Computed values

| Compound | Space group | Theory | Result |
|---|---|---|---|
| γ2-Cr5Al8 | - | r2SCAN | molecular-field ordering temperature 1590 K; Curie–Weiss temperature -1610 K; magnon bandwidth 398 meV |
| NiMn3Cr8S16 | R3m | r2SCAN | molecular-field ordering temperature 291 K; Curie–Weiss temperature -19 K |
| Sr2Mn2O5 | Cmmm | r2SCAN | molecular-field ordering temperature 594 K; Curie–Weiss temperature -170 K; max. magnon speed 26 km/s |